Computed values

[DFT-LDA] KHgCO₃F (P6̄m2): cell volume = 97.95 Å³, number of atoms in the cell = 7, volume per atom = 13.99 Å³
[DFT (PBE)] GaSb: cell volume = 239.5 Å³, number of atoms in the cell = 8
[DFT (PBE)] potarite (PdHg) (P4/mmm): cell volume = 36.00 Å³, number of formula units Z = 1
[GFN1-xTB (tight binding)] In₃Al₂P₄Bi (R3m): cell volume (hexagonal axes) = 809.7 Å³, number of formula units Z = 3
[r2SCAN meta-GGA] Y₃Pd₃In₂Sn (Amm2): cell volume = 390.4 Å³, number of formula units Z = 2
[MACE-MPA-0 (machine-learned potential)] RhAgCuAl₅ (P3m1): cell volume = 125.9 Å³, number of formula units Z = 1
[r2SCAN meta-GGA] Y₃PAs₂ (C2/m): cell volume = 289.2 Å³, number of formula units Z = 2, volume per atom = 24.10 Å³
[WC] TcAgF6 (R-3): cell volume (hexagonal axes) = 326.8 Å³, number of formula units Z = 3
[PET-OMat-S (machine-learned potential)] PdP₂ (C2/c): cell volume (Z = 4) = 205.7 Å³
[r2SCAN meta-GGA] Pt2AuZn6 (C2/m): cell volume (Z = 2) = 259.4 Å³, volume per atom = 14.41 Å³
[rigid-ion Morse (force field)] BaO (P63/m): cell volume = 421.7 Å³, number of formula units Z = 6
[HSE06 hybrid DFT] Ruddlesden-Popper Ca₄Ti₃O₁₀: cell volume = 790.2 Å³, number of formula units Z = 4
[r2SCAN+rVV10] CrF3 (I4132): cell volume = 571.5 Å³, number of formula units Z = 8, volume per atom = 17.86 Å³
[r2SCANh] LaIn₃ (Pm3̄m): cell volume = 107.9 Å³, number of formula units Z = 1
[rigid-ion Morse (force field)] normal spinel Mg2SnO4 (Fd-3m): cell volume = 649.5 Å³, number of atoms in the cell = 56
[r2SCAN+rVV10] Na₃PbS (R3̄m): cell volume (hexagonal axes) = 782.7 Å³, number of formula units Z = 6